First-principles data

trigonal RaPdTeO₆ (P312)
functional: r²SCAN
number of 2p electrons per oxygen atom in filled states: 5.0
DOS-weighted average of E − E_VBM over occupied O 2p states: -2.67 eV